Simulation summary

| Crystal | Space group | Theory | Remark | Result |
|---|---|---|---|---|
| AgK2As | Cmcm | r²SCAN + spin-orbit coupling | - | undoped conductivity over relaxation time (a, 900 K) 0.00067 ×10¹⁸ per Ω m s; undoped conductivity over relaxation time (b, 900 K) 0.00060 ×10¹⁸ per Ω m s; undoped conductivity over relaxation time (c, 900 K) 0.0026 ×10¹⁸ per Ω m s |
| NaLi3Si6 | Pnma | r²SCAN + spin-orbit coupling | The undoped crystal's own electrons and holes change the coefficient by 10 μV/K or more up to 10¹⁸ per cm³ at 300 K, up to 10¹⁹ at 600 K and up to 10²⁰ at 900 K, and the second set's often at heavier doping and lower temperature too. Those values hang on the gap, and on giving electrons and holes the same relaxation time. r2SCAN usually makes a gap too narrow. HSE06 gives these bands a gap of 0.47 eV | undoped conductivity over relaxation time (300 K) 0.016 ×10¹⁸ per Ω m s; undoped conductivity over relaxation time (600 K) 0.53 ×10¹⁸ per Ω m s; undoped conductivity over relaxation time (900 K) 2.0 ×10¹⁸ per Ω m s |
| ZnBa2N2 | I4/mmm | HSE06 + spin-orbit coupling | - | undoped conductivity over relaxation time (600 K) 6.1e-05 ×10¹⁸ per Ω m s; undoped conductivity over relaxation time (900 K) 0.0067 ×10¹⁸ per Ω m s |
| TaCoSi | Pnma | r²SCAN + spin-orbit coupling | The undoped crystal's own electrons and holes change the coefficient by 10 μV/K or more up to 10²¹ per cm³ at 300 K, up to 10²¹ at 600 K and up to 10²¹ at 900 K, and the second set's often at heavier doping and lower temperature too. Those values, of which some even have their sign reversed, hang on the overlap, and on giving electrons and holes the same relaxation time. HSE06 gives these bands no gap | undoped conductivity over relaxation time (300 K) 40 ×10¹⁸ per Ω m s; undoped conductivity over relaxation time (600 K) 44 ×10¹⁸ per Ω m s; undoped conductivity over relaxation time (900 K) 48 ×10¹⁸ per Ω m s |